Calculations on tetragonal MnGe2O6 (space group P42/mnm) with r2SCAN+SOC yield a spin magnetization μ₀M of 0.42 T. With r2SCAN+SOC, we obtain for orthorhombic VCo5 (space group Cmmm) a spin magnetization μ₀M of 1.12 T. Calculations on orthorhombic V2MnGe (space group Ama2) with r2SCAN+SOC yield a spin magnetization μ₀M of 0.19 T. With r2SCAN+SOC, we obtain for rhombohedral Mg2Co3Sn (space group R-3m) a spin magnetization μ₀M of 0.61 T. Calculations on Co2Rh9Zn (space group P4/mmm) with r2SCAN+SOC yield a spin magnetization μ₀M of 0.58 T. With r2SCAN+SOC, we obtain for monoclinic FeCo3 (space group P21/m) a spin magnetization μ₀M of 2.24 T. Calculations on NbMn2Ga5 (space group I4/mmm) with r2SCAN+SOC yield a spin magnetization μ₀M of 0.57 T. With r2SCAN+SOC, we obtain for Ac2MgCrO6 (space group P21/c) a spin magnetization μ₀M of 0.19 T.